First-principles data

Fe3 Mn1 Te4 (space group P-43m)
functional: DFT (PBEsol)
remark: not the ground state
volume of the unit cell (Z = 1): 167.0 Å³

Ga4 Ta1 W2 (space group C2/m)
functional: PET-OMAD-S (machine-learned potential)
conventional cell volume (Z = 2): 214.3 Å³